First-principles data

When Cs3PuF7 (space group Cm) is calculated with r2SCAN, the net magnetic moment is 4.00 μB per formula unit.

We ran HSE06 on BaZrTeO6 (space group P-31c) and found that its net magnetic moment is 0.00 μB per formula unit.

We ran optB86b-vdW on MoReO2Br4 (space group Cm) and found that its net magnetic moment is 0.00 μB per formula unit.

When SrBi7Ti6O24 (space group P1) is calculated with r2SCAN, the net magnetic moment is 1.00 μB per formula unit.

We ran PBE on TaMo2B2 (space group P4/mbm) and found that its net magnetic moment is 0.00 μB per formula unit.

When TiMoReS6 (space group P3m1) is calculated with r2SCAN (remark: another spin order may be lower), the net magnetic moment is 0.72 μB per formula unit.

When Na3LiNpO5 (space group Cm) is calculated with PBEsol (remark: another spin order may be lower), the net magnetic moment is 1.0 μB per formula unit.

We ran PBE+U on GdSeO3Cl (space group Pnma) (remark: other calculations of this phase find no net moment) and found that its net magnetic moment is 7.00 μB per formula unit.

When NbMn3Te4 (space group P-43m) is calculated with HSE06 (remark: another spin order may be lower), the net magnetic moment is 12.0 μB per formula unit.

We ran r²SCAN+D3(BJ) on VHf2SSe5 (space group Cm) (remark: another spin order may be lower) and found that its net magnetic moment is 1.17 μB per formula unit.

We ran r2SCAN on pyrochlore Y2Hf2O7 (space group Fd-3m) and found that its net magnetic moment is 0.00 μB per formula unit.

We ran r2SCAN on YCdIn2 (space group P4/mmm) and found that its net magnetic moment is 0.00 μB per formula unit.

We ran r²SCAN+rVV10 on TlLuHgSe3 (space group Cmcm) and found that its net magnetic moment is 0.00 μB per formula unit.

We ran r2SCAN on infinite-layer SrCuO2 (space group P4/mmm) and found that its net magnetic moment is 0.00 μB per formula unit.

We ran r²SCAN+rVV10 on CsSeS3 (space group C2) and found that its net magnetic moment is 0.00 μB per formula unit.

When Cs2CuAmCl6 (space group Fm-3m) is calculated with r²SCAN+rVV10, the net magnetic moment is 6.0 μB per formula unit.